Calculated properties

When Co7NiP4 [Pm, No. 6] is calculated with r²SCAN, the G-modulus is 96.5 GPa, the elastic modulus (E) is 252 GPa, the Poisson's ratio ν is 0.30, the ρ is 7.75 g/cm³, the modulus of hydrostatic compression is 209 GPa and the elastic anisotropy (universal index) is 0.21.

When CaCuPtO4 [Imma] is calculated with r2SCAN+U, the absolute local spin moment on Cu including SOC is 0.67 Bohr magnetons.

When Ba7Sr5 [C2/m] is calculated with r²SCAN, the calculated bandgap energy is 0.00 eV.

We ran r2SCAN+U on MnAlCrO4 spinel [Imma, No. 74] (temp. 300 K) and found that its lattice thermal conductivity along the a axis is 26 W/m-K, its lattice thermal conductivity along [010] is 29 W/m-K and its c-axis lattice thermal conductivity is 25 W/m-K.

We ran r2SCAN+rVV10 on zinc diazide [P2_1/c, No. 14] and found that its density of states effective mass for electrons is 8.4 m0, its N_C (300 K) is 6.1e+20 per cm³, its energy separation between the two lowest conduction bands is 0.00 eV, its hole eff. mass is 4.1 m0, its valence band DOS mass is 6.5 m0 and its effective density of states at the valence band edge at 300 K is 4.1e+20 per cm³.

When Tb12Os5C15 [P-62m, No. 189] is calculated with r²SCAN, the unscreened plasma frequency is 1.14 eV, the v_F,rms is 1.21 ×10⁵ m/s, the bulk resistivity × electron mean free path is 52.6 ×10⁻¹⁶ Ω m², the minimum unscreened plasma frequency is 0.99 eV, the ħω_p (max) is 1.40 eV and the ρλ product along the best axis is 38.2 ×10⁻¹⁶ Ω m².

When TaNb2Te6 [Cm, No. 8] is calculated with r2SCAN+rVV10, the calculated monolayer bandgap E_g is 0.00 eV.

When BaInSb [Pnma] is calculated with r2SCAN+rVV10, the Ba 5p orbital occupancy per atom is 6.0, the occupied Ba 5p band center relative to the Fermi level is -14.14 eV, the In 5s orbital occupancy per atom is 1.2, the occupied In 5s band center relative to the Fermi level is -6.06 eV, the In 5p orbital occupancy per atom is 2.2 and the Sb 5s orbital occupancy per atom is 1.7.